crystal	space group	system	method	result
BeHgSn2As4	I-42m	temperature: 300	Boltzmann equation in PBEsol	mean width of the phonons, as a share of their frequency, at 300 K by the Boltzmann equation in PBEsol 1.09 %; share of the lattice thermal conductivity that is tunnelling between modes at 300 K by the Boltzmann equation in PBEsol 1.10 %
α-BaCu₂Se₂	-	-	r2SCAN meta-GGA	gap slope with pressure 41.6 meV/GPa; theoretical gap slope with log volume -2.62 eV; theoretical least direct gap slope with log volume -2.62 eV; hydrostatic bulk modulus 63.0 GPa